Computed values

[EAM (force field)] Al2Ni [Fm-3m]: unit cell volume = 203.5 Å³, number of atoms in the cell = 12
[WC] Rh3CuAl4 [P4/mmm]: unit cell volume (Z = 1) = 106.0 Å³
[SevenNet-l3i5 (machine-learned potential)] AgNO3 [R3c]: unit cell volume (hexagonal axes) = 408.7 Å³, number of formula units Z = 6
[DFT-r2SCAN] Mn6CoIr [Cmmm, No. 65]: unit cell volume = 217.4 Å³, number of formula units Z = 2
[DFT-PBEsol] SrLa2Al2Ge4 [Cm, No. 8]: unit cell volume = 409.8 Å³, number of atoms in the cell = 18
[DFT-r2SCAN] Mg2ZrAg3 [P4/mmm, No. 123]: unit cell volume (Z = 1) = 112.3 Å³, volume per atom = 18.71 Å³
[DFT-r2SCAN] BaSrLa8Si6O26 [P3]: unit cell volume = 599.8 Å³, number of atoms in the cell = 42, volume per atom = 14.28 Å³
[PET-OMAD-S (machine-learned potential)] defect chalcopyrite HgIn2Te4 [I-4, No. 82]: unit cell volume (14 atoms) = 480.6 Å³, volume per atom = 34.33 Å³
[MS2] Al [Fm-3m]: unit cell volume = 64.60 Å³, number of atoms in the cell = 4, volume per atom = 16.15 Å³
[PET-OMAD-S (machine-learned potential)] CsHS [I4/m, No. 87]: unit cell volume (24 atoms) = 584.3 Å³, volume per atom = 24.35 Å³
[DFT-PBEsol] Sr3CaRh2Ag2N2 [Fmmm, No. 69]: unit cell volume = 832.2 Å³, number of atoms in the cell = 40, volume per atom = 20.81 Å³
[DFT-r2SCAN] Cs2SiAs2 [Ibam, No. 72]: unit cell volume = 723.2 Å³, number of atoms in the cell = 20